Calculated properties

r2SCAN predicts that a neutral Cu vacancy in BaCuO2 (space group P4/mmm) (32-atom cell) has a density of states within about 0.4 eV of the Fermi level of 0.393 states/eV per atom.
r2SCAN gives Fe14AlGe (space group Cmmm) a density of states within about 0.4 eV of the Fermi level of 0.619 states/eV per atom, a spin polarisation near the Fermi level of -40.72 % and a largest spin moment on one atom of 2.854 μB.